Task: estimate the r²SCAN+rVV10 result for Cs₄MgO₃ (P1̄, No. 2).
Answer: conventional cell volume 418.2 Å³ and number of formula units Z 2

Q: What does r2SCAN give for BeHg₄Se₂Te₃ (Imm2, No. 44)?
A: The conventional cell volume (20 atoms) is 603.7 Å³ and the volume per atom is 30.19 Å³.

Task: estimate the r²SCAN+SOC result for Cd₃HgSe₆Zn₂ (Cm, No. 8).
Answer: unit-cell volume 640.3 Å³ and number of atoms in the cell 24

Q: What does r2SCAN give for Cu2ZnSiS4 (Pmn21)?
A: The conventional cell volume (16 atoms) is 287.0 Å³.

Task: estimate the AM05 result for CoNiSe₆Y₂ (R3̄, No. 148).
Answer: conventional cell volume (hexagonal axes, 30 atoms) 569.6 Å³

Q: What does r2SCAN give for zinc-blende SeZn (F4̄3m, No. 216)?
A: The unit-cell volume (8 atoms) is 181.9 Å³.

Q: What does r2SCAN give for As₂Bi₄Se₃ (P3̄m1, No. 164)?
A: The unit cell volume is 267.2 Å³ and the number of formula units Z is 1.

Q: What does MACE-MPA-0 (machine-learned potential) give for Al₂Ga₃In₃N₈ (Pm, No. 6)?
A: The unit-cell volume (16 atoms) is 205.3 Å³.

Task: estimate the r2SCAN result for Ag₃Ga₅Mg₄ (P1̄, No. 2).
Answer: unit cell volume 222.8 Å³ and number of formula units Z 1

Task: estimate the PBEsol result for IrMoO₅ (Amm2, No. 38).
Answer: unit cell volume (Z = 2) 180.9 Å³

Q: What does r2SCAN give for Ca₃Pb₁₀Sr₃ (C2, No. 5)?
A: The volume of the conventional unit cell is 1027 Å³ and the number of atoms in the cell is 32.

Q: What does r2SCAN give for BaAg2Br8 (I422) (remark: doubtful: it relaxed to a cell whose proportions differ from the given one's by over 8%)?
A: The unit cell volume (22 atoms) is 743.8 Å³.